Within a learned potential, on slabs that it relaxed and DFT didn't, Ti₃V₂Si₃ (P6₃/mcm) is found to have a mean surface energy of the equilibrium shape, from slabs that a learned potential relaxed and DFT didn't of 2.74 J/m², a share of the equilibrium shape on its main form of face, from slabs that a learned potential relaxed and DFT didn't of 29 %, a flatness of the equilibrium shape, from slabs that a learned potential relaxed and DFT didn't of 1.08, an elongation of the equilibrium shape, from slabs that a learned potential relaxed and DFT didn't of 1 and a sphericity of the equilibrium shape, from slabs that a learned potential relaxed and DFT didn't of 0.97.